First-principles data

crystal & symmetry & theory & remark & result \\
\hline
Mg2IrSn & P63/mmc & r2SCAN & - & density 7.79 g/cm³; energy above competing phases -93 meV/atom; cohesive energy 3.90 eV/atom; states at Fermi level 0.37 per eV per atom \\
Ti3WN5 & Cmmm, no. 65 & r2SCAN & - & density 7.23 g/cm³; cohesive energy 6.47 eV/atom; states at Fermi level 0.31 per eV per atom \\
Ba2Sr4Ca3 & Fmmm, no. 69 & r2SCAN & - & density 2.46 g/cm³ \\
Fe–Co–P amorphous alloy (80 at.% Fe, 9 at.% Co and 11 at.% P) & - & r2SCAN & a learned potential made the glass & density 7.42 g/cm³ \\